DFT results

Crystal  Symmetry  Case  Theory  Result
ZrOsGe  P-62m  (10-10) surface, ending in Zr over Ge  r2SCAN meta-GGA  vertical relaxation of surface zirconium (negative towards the centre of the slab) -0.23 Å
HfNbCuSi$_2$  C2/m  -  r2SCAN meta-GGA  V/N 15.1 Å^3/atom
tetragonal V$_5$Si$_3$  -  (321) face  r2SCAN meta-GGA  surface energy γ 2.66 J m-2
Na$_3$Sc$_2$SbS$_6$  C2/m  -  r2SCAN meta-GGA  enthalpy of formation -1.59 eV atom⁻¹
CsNaPb$_2$I$_6$  R3  -  r2SCAN+rVV10  E$_{hull}$ 62 meV per atom; cohesion energy 2.73 eV atom⁻¹; ρ$_{calc}$ 4.90 g cm⁻³; ΔH$_f$ (incl. SOC) -0.993 eV atom⁻¹
Y2ScPd3  P-3m1  -  r2SCAN meta-GGA  Y-4d N(E$_F$) per eV per Y atom 0.68; Sc-3d N(E$_F$) per eV per Sc atom 0.73; Pd-4d N(E$_F$) per eV per Pd atom 0.18
U$_2$Co$_3$Si  P6$_3$/mmc  -  BEEF-vdW  magnetic moment 0.26 μB per atom
Mg$_2$ZnSn$_2$  Ibam  -  r2SCAN meta-GGA  DOS(E$_F$) (with SOC) 0.35 per eV per atom
Mg$_4$RhZn  I4/mcm  -  r2SCAN meta-GGA  rhodium 4d occupation number per atom 9.1; Rh 4d-band center vs. E$_F$ (occupied states) -2.40 eV; zinc 3d occupation number per atom 10; Zn 3d-band center vs. E$_F$ (occupied states) -7.50 eV
RbK2LaBr6  R3  -  DFT (PBEsol)  lowest optical-branch frequency at the BZ center (negative for an imaginary mode) 34.40 cm-1; orientationally averaged electronic relative permittivity ε$_r$,∞ 2.728; n$_{avg}$ (long-wavelength limit, mean over directions) 1.652; birefringence (n$_e$ − n$_o$) -0.002
C$_{26}$H$_{28}$O$_2$S$_4$  P-1  -  HSE06 hybrid DFT  theoretical band gap 0.91 eV
HfSe$_{1.875}$S$_{1.125}$  P2$_1$/m  random substitutional alloy  HSE06 hybrid DFT  band gap to the lowest conduction band at (0.5, 0, −0.5) on the Brillouin zone boundary 1.43 eV; band gap to the lowest conduction band at (0, 0, 0.5) on the Brillouin zone boundary 1.52 eV
Ti$_8$Pb$_3$SiN$_4$  R-3m  -  DFT (PBEsol)  V/N 14.3 Å^3/atom
ReO3-type ScF$_3$  -  V$_\text{F}$  r2SCAN with HSE06 band edges  0–0 transition energy for hole capture starting from charge state 0 6.99 eV; reorganisation energy λ for hole capture by a centre of charge 0 1.92 eV; avg. phonon energy (h⁺ capture at q = 0) 52 meV; lower bound on the electron–phonon coupling strength (Huang–Rhys S) for hole capture at defect charge 0 36.8; classical barrier for nonradiative hole capture in charge state 0 3.34 eV; luminescence band maximum for radiative capture of a hole by the defect with charge 0 5.07 eV
EuBi$_2$O$_4$Br  P4/mmm  -  r2SCAN and HSE06  low-frequency dielectric constant 23.6
In$_2$GaAsPSb  Cm  +2.25% shear strain between [100] and [010]  DFT (PBEsol)  lowest optical-branch frequency at the BZ center (negative for an imaginary mode) 45.54 cm-1
La3Zn4Sn4  Immm  -  r2SCAN meta-GGA  mean imaginary part of the interband dielectric function from 800 to 2500 nm 28
Ra$_2$InPaO$_6$  Fm-3m  K$_\text{Ra}$  r2SCAN, against HSE06's band edges  donor transition level below the conduction band minimum 4.95 eV; acceptor transition level of the dopant relative to the valence-band maximum 0.23 eV; depth of the defect's deepest level from the nearer band edge 0.23 eV
Y3SbTe2  Immm  (011) surface, ending in half a plane of Te over Y and Te and, on the other side, ending in half a plane of Te over Y and Sb  r2SCAN+rVV10  γ$_{avg}$ 0.93 J m-2; mean tensile surface stress averaged over in-plane directions 1.0 N/m
LaTl$_5$Po$_4$  C2/m  -  r2SCAN+rVV10  V/N 38.7 Å^3/atom
TiTaWRh  P4mm  -  r2SCAN meta-GGA  mean Bader atomic volume of titanium 9.8 Å³; mean Bader atomic volume of tantalum 14.1 Å³; mean Bader atomic volume of tungsten 19.7 Å³; mean Bader atomic volume of rhodium 19.7 Å³
LaCo$_2$B$_2$  I4/mmm  -  r2SCAN meta-GGA  Im ε$_{inter}$ at ħω = 0.5 eV 19; Im ε$_{inter}$ at ħω = 0.75 eV 21; Im ε$_{inter}$ at ħω = 1 eV 26; Im ε$_{inter}$ at ħω = 1.25 eV 23; Im ε$_{inter}$ at ħω = 1.5 eV 19; Im ε$_{inter}$ at ħω = 2 eV 18
Sc2ZrZnC  P4/mmm  -  r2SCAN meta-GGA  bare intraband plasma frequency ħω_p 1.96 eV; lowest of the three principal unscreened plasma energies 1.87 eV; lowest-energy plasmon 15.28 eV; solar absorptance of an opaque sample 53 %; light transmittance τ$_v$ of a 10 nm layer 24 %; energy width ΔE of the hyperbolic window 0.00 eV
RbK2BiCl6  R3  -  r2SCAN+rVV10 shifted to the HSE06 gap  long-wavelength index of refraction 1.71; high-frequency dielectric constant 2.92; real part of the complex refractive index at 589 nm 1.75; double refraction at long wavelengths 0.009; refractive-index anisotropy at 589 nm 0.010; Abbe no. 25